First-principles data

formula & symmetry & theory & result \\
\hline
Ti2Pd2Sn & R-3m & PBEsol & conventional cell volume (hexagonal axes) 242.9 Å³; number of formula units Z 3 \\
TaTi2Mo9 & Immm & PET-OMat-S (machine-learned potential) & unit cell volume (24 atoms) 382.8 Å³ \\
beryllium mercury sulfide (Be3HgS4) & P-43m & SCAN0 & unit-cell volume (Z = 1) 133.9 Å³; volume per atom 16.74 Å³ \\
cesium silver thallium phosphide (Cs2Ag3TlP2) & R3m & r2SCAN+rVV10 & unit-cell volume (hexagonal axes, Z = 3) 677.3 Å³ \\
In8Te2Se5S & P3m1 & PET-MAD-S 1.6+D3(BJ) (machine-learned potential) & volume of the unit cell 487.0 Å³; number of formula units Z 1; volume per atom 30.44 Å³ \\
NiFe & C2/m & EAM (force field) & cell volume V 44.95 Å³; number of formula units Z 2; volume per atom 11.24 Å³ \\
Nb5Ir & Cmmm & PBEsol & unit cell volume (Z = 2) 200.9 Å³ \\
purple plague (AuAl2) & - & PBEsol & cell volume V 217.3 Å³; number of formula units Z 4; volume per atom 18.11 Å³ \\
magnesium vanadium oxide (MgVO2) & C2/m & LC-ωPBE & cell volume (8 atoms) 76.98 Å³ \\
magnesium cadmium sulfide (MgCdS2) & Pmmn & PET-OMAD-S (machine-learned potential) & volume of the unit cell 149.0 Å³; number of formula units Z 2; volume per atom 18.63 Å³ \\
Zn2STe & R3m & PBE+D3 & unit cell volume (hexagonal axes) 284.7 Å³; number of formula units Z 3 \\
CoNi3Ir2 intermetallic & Fddd & r2SCAN & volume of the conventional unit cell (Z = 8) 576.0 Å³ \\
MgTe & F-43m & CHGNet 0.3.0+D3(BJ) (machine-learned potential) & conventional cell volume (Z = 4) 263.1 Å³; volume per atom 32.88 Å³ \\
zinc aluminum arsenide (ZnAl7As8) & F-43m & r2SCAN & unit cell volume 1458 Å³; number of atoms in the cell 64; volume per atom 22.78 Å³ \\
scandium titanium arsenide (Sc4TiAs5) & I4/m & r2SCAN & unit cell volume 395.0 Å³; number of atoms in the cell 20 \\
zirconium vanadium telluride (Zr3VTe8) & C2/m & r2SCAN+rVV10 & unit cell volume (24 atoms) 738.2 Å³ \\
FeMn3SiO7 & P6_3 & PBE+U & unit cell volume (Z = 2) 280.3 Å³ \\
La3Sc intermetallic & Imm2 & PET-OMat-S (machine-learned potential) & cell volume V (Z = 2) 273.3 Å³ \\
antimony trifluoride & Ama2 & r2SCAN+D3 & unit cell volume 254.1 Å³; number of atoms in the cell 16 \\
NpO3F & Cmcm & r2SCAN+rVV10 & unit-cell volume (Z = 4) 292.0 Å³ \\
Na2HgSn intermetallic & P6_3/mmc & r2SCAN+rVV10 & conventional cell volume (8 atoms) 212.2 Å³; volume per atom 26.52 Å³ \\
potassium indium selenide (KInSe2) & C2/c & PBE & unit-cell volume 2142 Å³; number of formula units Z 16 \\
cadmium nitride & R-3c & PBEsol & cell volume (hexagonal axes, 30 atoms) 457.2 Å³ \\
Fe3Co5 intermetallic & Amm2 & r2SCAN & unit cell volume 180.6 Å³; number of atoms in the cell 16; volume per atom 11.29 Å³ \\